With r2SCAN+rVV10 shifted to the HSE06 gap, we obtain for Rb₃SrCd₂Cl₉ in P3̄m1 a refractive index n (λ → ∞) of 1.68, an ion-clamped dielectric constant of 2.82, a n at 589 nm of 1.71, a static electronic birefringence of 0.002, a birefringence at 589 nm of 0.001 and an Abbe's number of 39.
Calculations on lanthanum sulfofluoride (LaSF) in P4/nmm with r²SCAN yield a Raman shift Δν̃ of the most intense peak of 163 cm-1, a percent area of the most intense Raman band of 35, a Raman scattering efficiency S of the strongest mode of 110 ×10⁻⁹ per cm per sr, a spectrally integrated Raman efficiency (all bands) of 320 ×10⁻⁹ per cm per sr and an average high-frequency dielectric constant ε_∞ of 5.20.
Calculations on Hf₈C₃P₂N₃ in P3̄m1 with r²SCAN yield a width of the hyperbolic region of 0.00 eV and an avg. Im ε_inter for λ from 800 to 2500 nm of 38.
Calculations on Cs2SnOS2 in C2/m with r2SCAN+rVV10 yield a calculated energy gap of 2.79 eV.
Calculations on LiTiCoSn in F4̄3m with HSE06 yield a calculated energy gap of 1.52 eV.
With r2SCAN+rVV10 with HSE06 band edges, we obtain for I4/mmm Sr2ZnN2(001) on I4/m Ba2CaWO6(110) a barrier height for holes going from Sr₂ZnN₂ to Ba₂CaWO₆ of 2.70 eV and a barrier height for electrons going from Ba₂CaWO₆ to Sr₂ZnN₂ of 0.07 eV.
With r²SCAN, we obtain for La₂Cu₂O₅ in C2/m a K_0 of 126 GPa.
With r²SCAN, we obtain for the (321) surface of Th2Tl in I4/mcm a surface energy σ of 1.17 J/m2.
With r2SCAN + SOC, we obtain for CB electrons in ZnAl₂Te₃Se in P1 a maximum PF/τ at 300 K with a Seebeck coefficient of at least 100 μV/K in magnitude of 3.5 ×10¹⁰ W/(m K² s) and a maximum PF/τ at 600 K with a Seebeck coefficient of at least 100 μV/K in magnitude of 23 ×10¹⁰ W/(m K² s).
Calculations on La₂PtO₄ in Cmce with r²SCAN yield a volume of 15.3 Å3/atom.
With r²SCAN, we obtain for YbAu₃Al₇ in R3̄c a D(E_F) with spin-orbit interaction of 0.81 per eV per atom.
Calculations on C₂H₆O₆P₂Pu (100) in P2₁/c (top layer H, then 2 H, from the bulk band edges) with HSE06 yield a surface IP of 6.99 eV.